| compound | symmetry | method | result |
|---|---|---|---|
| Rh2O3(II)-type diiron trioxide | Pbcn | PET-OMat-S (machine-learned potential) | unit cell volume 205.7 Å³; number of atoms in the cell 20; volume per atom 10.28 Å³ |
| strontium silver fluoride (SrAgF$_4$) | I4/mcm | r²SCAN | unit cell volume 370.3 Å³; number of atoms in the cell 24 |
| SnF$_4$ (stannic fluoride) | I4/mmm | r2SCAN+D4 | unit cell volume 128.7 Å³; number of formula units Z 2 |
| Mg-Rh compound MgRh$_5$ | R32 | r²SCAN | unit cell volume (hexagonal axes) 252.4 Å³; number of atoms in the cell 18; volume per atom 14.02 Å³ |